{"compound": "ScTe5", "space_group": "Cmcm, #63", "method": "r²SCAN+rVV10, harmonic, at constant volume", "harmonic heat capacity CV at 298 K (r2SCAN) [J/(mol K)]": 145.2}
{"compound": "4H-SiC", "space_group": "P63mc, #186", "system": "at 5 GPa", "experiment": "SiC (4H, P63mc) at ambient pressure: linear thermal expansion coefficient = 4 10⁻⁶/K, linear thermal expansion coefficient = 4.2 10⁻⁶/K (in the basal plane), linear thermal expansion coefficient = 4.68 10⁻⁶/K (along c), heat capacity = 27.6 J/(mol K) (298 K); SiC (phase not stated) at ambient pressure: Grüneisen parameter = 0.76 (high-temperature value, thermal expansion)", "method": "r²SCAN", "lowest ω_opt(Γ) (< 0 if imaginary) [cm-1]": 200.6, "mean coefficient of linear thermal expansion at room temperature [10⁻⁶/K]": 2.013, "linear thermal expansivity normal to the c-axis at room temperature [10⁻⁶/K]": 1.972, "αc at room temperature [10⁻⁶/K]": 2.096, "Grüneisen parameter at room temperature": 0.696, "CP(T = 300 K) [J/(mol K)]": 26.08}
{"compound": "HfCoAl5", "space_group": "P4/mmm, #123", "method": "PBEsol+DMFT", "linear specific heat coefficient γ [mJ/(mol K²)]": 6.146}
{"compound": "Hf2Fe5GaB2", "space_group": "Pbam", "method": "r²SCAN", "convex hull distance ΔE_hull [meV per atom]": 157, "cohesive energy Ec [eV atom⁻¹]": 5.42, "density of states at the Fermi level [per eV per atom]": 0.55, "bare electronic specific heat coefficient γ [mJ/(mol K²)]": 13.1, "theoretical density [g/cm³]": 10.23, "formation enthalpy with spin-orbit coupling [eV atom⁻¹]": -0.297}